Simulation summary

| Formula | Space group | Theory | Result |
|---|---|---|---|
| A15 Zr3Sn | No. 223 | DFT-r2SCAN | unit-cell volume (8 atoms) 179.1 Å³ |
| Bi2Sb2Se3STe2 | Pm | PET-OMAD-S+D3(BJ) (machine-learned potential) | unit-cell volume 267.5 Å³; number of atoms in the cell 10 |
| AgAuAl2O4 | No. 187 | SevenNet-l3i5 (machine-learned potential) | unit-cell volume (Z = 1) 91.77 Å³ |
| MgZnSnHgTe4 | C2 | PET-OMAD-S (machine-learned potential) | unit-cell volume (16 atoms) 560.0 Å³ |
| Sc2SbO2 | No. 139 | OFR2 | unit-cell volume (10 atoms) 162.3 Å³; volume per atom 16.23 Å³ |
| K2ReO4 | C2/m | DFT-r2SCAN | unit-cell volume (28 atoms) 509.9 Å³ |
| SrCaHfRuO6 | I-4 | PBE+rVV10L | unit-cell volume (20 atoms) 252.9 Å³ |
| BaPbHgO2Cl2 | No. 8 | DFT-r2SCAN | unit-cell volume 330.7 Å³; number of formula units Z 2 |
| Y8Ge3PSe4 | R-3m | DFT-r2SCAN | unit-cell volume (hexagonal axes, Z = 3) 1186 Å³; volume per atom 24.70 Å³ |
| Fe2Hg2Zn9 | No. 217 | DFT-PBE | unit-cell volume (52 atoms) 803.4 Å³ |
| Hf2N2O | No. 139 | DFT-PBEsol | unit-cell volume (Z = 2) 170.1 Å³; volume per atom 17.01 Å³ |
| TiRu5CoAl5 | I-4m2 | DFT-PBEsol | unit-cell volume 313.5 Å³; number of formula units Z 2 |
| Ca2ZrTiO6 | No. 25 | DFT-PBEsol | unit-cell volume 131.3 Å³; number of formula units Z 1 |
| In2AlNAs2 | No. 119 | DFT-r2SCAN | unit-cell volume 261.4 Å³; number of formula units Z 2; volume per atom 21.78 Å³ |
| Ag2Al2TeS3 | No. 5 | DFT-r2SCAN | unit-cell volume 373.3 Å³; number of atoms in the cell 16 |
| Ba3SrPd2Ag6Ga8 | No. 42 | DFT-PBEsol | unit-cell volume (80 atoms) 1744 Å³ |
| β-CdP2 | No. 96 | DFT-PBEsol | unit-cell volume (Z = 8) 548.5 Å³; volume per atom 22.85 Å³ |
| chalcopyrite AgGaTe2 | - | DFT-PBEsol | unit-cell volume 477.1 Å³; number of formula units Z 4; volume per atom 29.82 Å³ |
| RbLiTaNbO6 | No. 160 | DFT (LDA) | unit-cell volume (hexagonal axes) 373.2 Å³; number of atoms in the cell 30 |
| KFe2As2 | No. 139 | DFT-r2SCAN | unit-cell volume 216.3 Å³; number of atoms in the cell 10 |
| ZnGeN2 | No. 26 | DFT-r2SCAN | unit-cell volume 90.96 Å³; number of atoms in the cell 8 |
| CuBi2CrO6 | No. 12 | DFT-HSE06 | unit-cell volume 241.3 Å³; number of atoms in the cell 20 |
| LiCl | No. 186 | PBEsol+U | unit-cell volume (4 atoms) 80.86 Å³ |
| Cd5HgS3Te3 | No. 156 | MACE-MPA-0 (machine-learned potential) | unit-cell volume (Z = 1) 379.7 Å³ |
| Ag9Pt | No. 123 | DFT-r2SCAN | unit-cell volume 170.1 Å³; number of atoms in the cell 10 |
| Ba2TiSnO6 | No. 225 | DFT-PBE | unit-cell volume (Z = 4) 552.2 Å³ |
| Ge3Si5 | No. 160 | DFT (LDA) | unit-cell volume (hexagonal axes) 488.1 Å³; number of formula units Z 3 |
| AlB7P8 | No. 44 | PBE+D3(BJ) | unit-cell volume (Z = 2) 522.4 Å³; volume per atom 16.33 Å³ |
| Hg2Zn6S6TeSe | No. 6 | DFT-PBEsol | unit-cell volume 351.6 Å³; number of formula units Z 1 |
| SrAg5Bi3 | No. 62 | DFT-r2SCAN | unit-cell volume (Z = 4) 903.2 Å³; volume per atom 25.09 Å³ |
| Sn2SiGeO8 | Imm2 | PBE+D3(BJ) | unit-cell volume 256.3 Å³; number of formula units Z 2; volume per atom 10.68 Å³ |
| HfWCo | No. 69 | CHGNet 0.3.0 (machine-learned potential) | unit-cell volume (Z = 8) 375.3 Å³ |